At the r2SCAN+U level, Cu₂NiGeO₄ in Fmm2, No. 42 shows a computed bandgap energy of 0.00 eV. At the r²SCAN level, Ti₃Ni₂Ga₄ in C2/m, No. 12 shows a volume magnetization μ0M of 0.17 T and a Fermi-level spin polarization of -19 %. According to Boltzmann equation in r2SCAN, CaCoN in P4₂/mmc, No. 131 (remark: without scattering by spins) has a κL anisotropy (max/min) at 300 K from the r²SCAN phonon BTE of 3.91, a lowest principal lattice thermal conductivity at 300 K from the phonon Boltzmann equation with r2SCAN force constants of 7.47 W/(m K) and an average lattice thermal conductivity at 300 K (r2SCAN) of 21.95 W/(m K). At the r2SCAN+rVV10 level, AsP in C2/m, No. 12 shows a C46 of -23.0 GPa. At the r²SCAN level, ScCr₂B₆ in P6/mmm, No. 191 shows a C13 of 73.56 GPa, a C33 of 359.8 GPa, a C44 of 184.0 GPa, a maximum local spin moment of 2.119 μB, a VRH Poisson's ratio of 0.137 and a polycrystalline longitudinal elastic wave velocity vl of 10.18 km s⁻¹. At the r²SCAN level, LaZrNbN₃ in P2₁/m, No. 11 shows a size of the Zr NMR quadrupolar coupling CQ of 19.6 MHz, a highest ν_NQR(Zr) of 5.66 MHz, a niobium electric field gradient (Vzz) of 1.58 ×10²¹ V/m², a niobium electric field gradient (EFG) asymmetry parameter of 0.80, a size of the Nb NMR quadrupolar coupling CQ of 12.3 MHz and a highest ν_NQR(Nb) of 1.93 MHz. According to r²SCAN, CrPd₆Sn in P4/mmm, No. 123 has a Cr 3d orbital occupancy per atom of 4.8, an EF-referenced center of mass of the occupied Cr 3d partial DOS of -1.74 eV, a Pd 4d orbital occupancy per atom of 9.3, an EF-referenced center of mass of the occupied Pd 4d partial DOS of -2.74 eV, a Sn 5s orbital occupancy per atom of 1.4 and an EF-referenced center of mass of the occupied Sn 5s partial DOS of -7.75 eV. According to r2SCAN with HSE06 band edges, a Eu dopant on a Hg site (Eu_Hg) in HgBeS₂ in Pna2₁, No. 33 has a zero-phonon line (ZPL) for electron capture at q = +1 of 1.69 eV, a Franck–Condon relaxation energy on electron trapping by the +1 charge state of 0.16 eV, a vertical emission energy for radiative electron capture by the +1 state of 1.53 eV and an emission FWHM at 300 K for electron capture in charge state +1 of 0.21 eV. At the MS2 level, CdSiCl₆ in R3̄, No. 148 shows a direction-averaged hole mass mh (harmonic mean) of 1.843 m_e. According to r2SCAN+rVV10 shifted to the HSE06 gap, Cs₂PbI₃Cl in Immm, No. 71 has a n (E ∥ a, λ = 589 nm) of 1.97, a b-axis refractive index at 589 nm of 2.38 and a refractive index n in the crystallographic c direction at λ = 589 nm of 2.09. According to r2SCAN+D3(BJ)-ATM, the (010) MgBeSe₂ surface in Cm, No. 8 (9.6 Å thick layer) has a CBM depth below vacuum of 3.00 eV. At the HSE12s level, Ga₄AlN₄As in R3m, No. 160 shows a cell volume per atom of 12.9 Å³ per atom. According to r²SCAN, Sb-121 Mossbauer data on Zr₆TiSb₂ in P6̄2m, No. 189 has an antimony isomer shift referenced to InSb of 2.12 mm/s, a quadrupole coupling eQV_zz at the Sb site of -1.28 mm/s, an antimony electric field gradient (Vzz) of 2.92 ×10²¹ V/m² and an antimony electric field gradient (EFG) asymmetry parameter of 0.00. According to r2SCAN+SOC, conduction electrons in usovite (Ba₂CaMgAl₂F₁₄) has a Seebeck coefficient at 900 K and a carrier concentration of 1e+18 cm⁻³ of -552 uV/K, a Seebeck coefficient at 900 K and a carrier concentration of 1e+19 cm⁻³ of -355 uV/K and a Seebeck coefficient at 900 K and a carrier concentration of 1e+20 cm⁻³ of -169 uV/K. According to r2SCAN with HSE06 band edges, a Mg dopant on a Sc site (Mg_Sc) in ScGeSbO₆ in P4₂nm, No. 102 (under the most favorable growth conditions for the defect) (remark: further charges may be stable) has a defect formation energy at the valence band maximum (q = 0) of 1.56 eV and a defect formation energy at the valence band maximum (q = -1) of 2.38 eV. At the r²SCAN level, BaAu₄In in C2/m, No. 12 shows a shear elastic modulus of 12.8 GPa, a Young's modulus E of 36.3 GPa, a Poisson's ratio ν of 0.42, a ρ_calc of 12 g/cm³, a bulk modulus of 73.2 GPa and a universal anisotropic index of 2.3. According to r2SCAN+SOC, V₅Ir₄Pd in P4/mmm, No. 123 has a magnetic anisotropy energy density of 0.40 MJ/m³ and an E_MAE of 0.17 meV per magnetic atom. According to r2SCAN+rVV10, Hg₂CdSe₃ in Cc, No. 9 has a Hg 5d contribution to N(EF) in states per eV per Hg atom of 0.001, a Cd 4d contribution to N(EF) in states per eV per Cd atom of 0.00 and a Se 4p contribution to N(EF) in states per eV per Se atom of 0.007. At the r2SCAN+rVV10 level, C₂₈H₂₈N₄O₂S₂ in P1̄, No. 2 shows a bulk-to-shear modulus ratio of 2.91, a longitudinal sound velocity vL of 3.57 km s⁻¹, a S-wave velocity VS of 1.73 km s⁻¹, an average speed of sound of 1.95 km s⁻¹, a Debye temperature of 273 K and a minimum lattice contribution to the thermal conductivity of 0.87 W/(m K). At the r²SCAN level, La₂Ni₂ZnGa₃ in Cmmm, No. 65 shows a shear elastic modulus of 39.8 GPa, a Young's modulus E of 104 GPa, a Poisson's ratio ν of 0.30, a ρ_calc of 7.06 g/cm³, a bulk modulus of 87.7 GPa and a universal anisotropic index of 0.76. At the rVV10 level, CoPdPt₂Se₆ in R3̄, No. 148 (remark: doubtful: it includes the strain energy of another functional's geometry) shows an energy of mixing ΔE_mix (reference states: CoPd₃Se₆ and CoPt₃Se₆, both in space group R3̄) of -42.90 meV per atom. According to HSE, a vacancy of Hf next to interstitial H in HfZrO4 in Pc (an ordered alloy) (remark: v_Hf–H_i(-5) may not be converged; shallow levels aren't counted) has a lowest stable charge state of -5 e. According to r2SCAN+U, beta-CrPO₄ in Cmcm, No. 63 (for T = 300 K) has a median mean free path Λ of thermal energy carriers of 75 nm, a median group speed of heat-conducting phonon modes of 4.4 km s⁻¹ and a median lifetime of heat-carrying phonons of 16 ps. At the r²SCAN level, Mn₁₃Pd₇Ga in C2, No. 5 shows a bulk modulus B0 of 115 GPa.